Computed values

| Formula | Space group | Case | Theory | Remark | Result |
|---|---|---|---|---|---|
| ZnZr7 | P4/mmm | - | DFT (r2SCAN) | - | energy above hull 68 meV/atom; cohesive energy 5.18 eV/atom; states at Fermi level 1.10 per eV per atom; unenhanced Sommerfeld coefficient 20.80 mJ/(mol K²); density 6.65 g/cm³ |
| YO | R-3m | - | DFT (r2SCAN) | - | energy above hull 88 meV/atom; cohesive energy 6.62 eV/atom; states at Fermi level 0.18 per eV per atom; unenhanced Sommerfeld coefficient 0.84 mJ/(mol K²); density 4.82 g/cm³ |
| GaHf4C3 | P6_3/mmc | - | DFT (r2SCAN) | - | energy above hull 0.0 meV/atom; cohesive energy 7.38 eV/atom; states at Fermi level 0.15 per eV per atom; unenhanced Sommerfeld coefficient 2.80 mJ/(mol K²); density 11.84 g/cm³; formation energy with spin-orbit coupling -0.990 eV/atom |
| Rh7Sc4P6 | Im-3m | - | DFT (r2SCAN) | - | energy above hull 47 meV/atom; cohesive energy 5.57 eV/atom; states at Fermi level 0.40 per eV per atom; unenhanced Sommerfeld coefficient 16.1 mJ/(mol K²); density 7.24 g/cm³ |
| AlZn2Rh | I4/mmm | - | DFT (r2SCAN) | - | energy above hull 52 meV/atom; cohesive energy 3.53 eV/atom; states at Fermi level 0.22 per eV per atom; unenhanced Sommerfeld coefficient 2.08 mJ/(mol K²); density 7.98 g/cm³ |
| Hf4MoWSi4 | P4/m | - | PBEsol+DMFT | - | electronic heat capacity coefficient γ 6.49 mJ/(mol K²) |
| (110) Co2IrW surface | Cmcm | 9.1 Å film | PBEsol+DMFT | - | electronic heat capacity coefficient γ 25.776 mJ/(mol K²) |
| Al3FeNb2 | P6_3/mmc | - | DFT (r2SCAN) | - | energy above hull 0.0 meV/atom; cohesive energy 5.13 eV/atom; states at Fermi level 0.34 per eV per atom; unenhanced Sommerfeld coefficient 4.80 mJ/(mol K²); density 5.91 g/cm³ |
| Sr2InAs2 | Cmc21 | - | r2SCAN+rVV10 | - | energy above hull 127 meV/atom; cohesive energy 3.55 eV/atom; states at Fermi level 0.25 per eV per atom; unenhanced Sommerfeld coefficient 2.90 mJ/(mol K²); density 4.81 g/cm³ |
| NiYSi | Pnma | - | DFT (r2SCAN) | - | energy above hull 9 meV/atom; cohesive energy 5.31 eV/atom; states at Fermi level 0.55 per eV per atom; unenhanced Sommerfeld coefficient 3.93 mJ/(mol K²); density 5.73 g/cm³ |
| AlZn2Hf2 | Cmmm | - | DFT (r2SCAN) | - | energy above hull 26 meV/atom; cohesive energy 4.19 eV/atom; states at Fermi level 0.45 per eV per atom; unenhanced Sommerfeld coefficient 5.30 mJ/(mol K²); density 9.91 g/cm³; formation energy with spin-orbit coupling -0.340 eV/atom |
| MoNi6Au | P4/mmm | - | DFT (r2SCAN) | - | energy above hull 47 meV/atom; cohesive energy 4.60 eV/atom; states at Fermi level 0.45 per eV per atom; unenhanced Sommerfeld coefficient 8.40 mJ/(mol K²); density 11.28 g/cm³; formation energy with spin-orbit coupling 0.011 eV/atom |
| Al3Mn4Nb2C3 | C2/c | - | DFT (r2SCAN) | - | energy above hull 52 meV/atom; cohesive energy 5.29 eV/atom; states at Fermi level 0.42 per eV per atom; unenhanced Sommerfeld coefficient 11.9 mJ/(mol K²); density 6.02 g/cm³ |
| PdSn4 alloyed with Ni at 2 of 4 Pd positions | - | - | DFT (r2SCAN) | - | volume change on forming from the elements -4.66 %; heat of formation -0.176 eV/atom; energy above competing phases 0.0073 eV/atom |
| Co55Al18Sc5B22 amorphous alloy | - | - | DFT (r2SCAN) | a learned potential made the glass | vibrational entropy at 300 K 2.75 k_B per atom; zero-point energy 53.8 meV/atom |
| CoV | Pm-3m | - | PBEsol+DMFT | - | electronic heat capacity coefficient γ 25.72 mJ/(mol K²) |
| CsCl-type CdGd | Pm-3m | - | DFT (r2SCAN) | - | energy above hull 0.0 meV/atom; cohesive energy 2.91 eV/atom; states at Fermi level 0.57 per eV per atom; unenhanced Sommerfeld coefficient 2.70 mJ/(mol K²); density 8.44 g/cm³ |
| Ni10AlGaAs2 | I4/mmm | - | PBEsol+DMFT | - | electronic heat capacity coefficient γ 6.57 mJ/(mol K²) |
| ThMn12-type ZrFe12 | I4/mmm | - | DFT (r2SCAN) | - | energy above hull 51 meV/atom; cohesive energy 4.74 eV/atom; states at Fermi level 0.54 per eV per atom; unenhanced Sommerfeld coefficient 16.6 mJ/(mol K²); density 7.61 g/cm³ |
| NbHf5Ba5KO18 | Pmmm | - | a learned potential, harmonic, at constant volume, without any electrons' part, on a structure that the potential relaxed and DFT didn't | - | harmonic heat capacity at 298 K by a learned potential 615 J/(mol K) |
| Ga5Cu2Sr | Immm | - | DFT (r2SCAN) | - | energy above hull 43 meV/atom; cohesive energy 3.27 eV/atom; states at Fermi level 0.27 per eV per atom; unenhanced Sommerfeld coefficient 5.20 mJ/(mol K²); density 6.58 g/cm³ |
| B2 AlRu | Pm-3m | -0.5% biaxial strain in the (110) plane | PBEsol+DMFT | - | electronic heat capacity coefficient γ 4.498 mJ/(mol K²) |
| HfVInN | P-3m1 | - | PBEsol+DMFT | - | electronic heat capacity coefficient γ 5.372 mJ/(mol K²) |
| CoLaSb2 | P4/nmm | - | PBEsol+DMFT | - | electronic heat capacity coefficient γ 23.492 mJ/(mol K²) |
| Pd5SbP | P4/mmm | - | DFT (r2SCAN) | - | energy above hull 8 meV/atom; cohesive energy 4.25 eV/atom; states at Fermi level 0.60 per eV per atom; unenhanced Sommerfeld coefficient 9.94 mJ/(mol K²); density 10.29 g/cm³; formation energy with spin-orbit coupling -0.469 eV/atom |
| Pt2RhY5 | Pbam | - | DFT (r2SCAN) | - | energy above hull 30 meV/atom; cohesive energy 5.62 eV/atom; states at Fermi level 0.74 per eV per atom; unenhanced Sommerfeld coefficient 13.92 mJ/(mol K²); density 7.92 g/cm³; formation energy with spin-orbit coupling -0.930 eV/atom |
| Au5Hf | C2/m | - | DFT (r2SCAN) | - | energy above hull 64 meV/atom; cohesive energy 4.21 eV/atom; states at Fermi level 0.41 per eV per atom; unenhanced Sommerfeld coefficient 5.82 mJ/(mol K²); density 17.84 g/cm³; formation energy with spin-orbit coupling -0.311 eV/atom |
| Zr6WTe2 | P-62m | - | DFT (r2SCAN) | - | energy above hull 83 meV/atom; cohesive energy 5.63 eV/atom; states at Fermi level 0.72 per eV per atom; unenhanced Sommerfeld coefficient 15.21 mJ/(mol K²); density 8.24 g/cm³; formation energy with spin-orbit coupling -0.439 eV/atom |
| Ti5Sc3N8 | R-3m | - | DFT (r2SCAN) | - | energy above hull 8 meV/atom; cohesive energy 6.64 eV/atom; states at Fermi level 0.36 per eV per atom; unenhanced Sommerfeld coefficient 13.4 mJ/(mol K²); density 5.01 g/cm³ |
| Magnéli phase V7O13 | - | - | r2SCAN+U | - | energy above hull 4 meV/atom; states at Fermi level 0.08 per eV per atom; unenhanced Sommerfeld coefficient 4.0 mJ/(mol K²); density 4.66 g/cm³ |
| AlV3 | Pm-3n | +0.5% biaxial strain in the (001) plane | PBEsol+DMFT | - | electronic heat capacity coefficient γ 26.656 mJ/(mol K²) |
| NiCoNb4 | I422 | - | DFT (r2SCAN) | - | isochoric heat capacity (50 K) 33.0 J/(mol K); isochoric heat capacity (100 K) 90.0 J/(mol K); isochoric heat capacity (200 K) 129.6 J/(mol K); isochoric heat capacity (298 K) 140.4 J/(mol K); isochoric heat capacity (600 K) 147.0 J/(mol K); isochoric heat capacity (1000 K) 148.8 J/(mol K) |